{"formula": "Tl2HgS2", "sg": "I4/mmm", "xc": "a learned potential, harmonic, on a structure that the potential relaxed and DFT didn't", "lowest zone-center optical phonon frequency (MLIP, imaginary shown as negative) [cm-1]": -51, "MLIP highest zone-center phonon frequency without the non-analytical correction [cm-1]": 361, "lowest phonon frequency at cell-doubling wavevectors from a machine-learning potential (negative if imaginary) [cm-1]": -84, "wavenumber of the largest imaginary mode from a machine-learned force field (written as negative, 0 if absent) [cm-1]": -84, "highest phonon wavenumber calculated with a machine-learning force field [cm-1]": 388}